First-principles data

crystal; symmetry; functional; result
LaAuO2; P6_3/mmc; r²SCAN shifted to the HSE06 gap+SOC; "lowest photon energy with direct absorption coefficient α_dir ≥ 1 μm⁻¹ 3.63 eV; calculated excess of the optical onset over the energy gap 0.16 eV; lowest photon energy with direct absorption coefficient α_dir ≥ 10 μm⁻¹ 3.86 eV; absorption coefficient at 589 nm from direct transitions 0.00 per μm; maximum theoretical PV efficiency for a 0.5-micrometer-thick absorber (direct absorption only) 0.7 %"
La2CuGa7; P4mm; r2SCAN meta-GGA; "reflectivity for light of wavelength 450 nm 60 %; reflectivity for light of wavelength 550 nm 61 %; reflectivity for light of wavelength 633 nm 62 %; reflectivity for light of wavelength 650 nm 61 %"